Compound, Space group, Method, Average volume per atom [A^3/atom]
SnPbCl4, P-1, r2SCAN, 30.0
MnSbSe3, "Pnma, no. 62", r²SCAN+rVV10, 23.8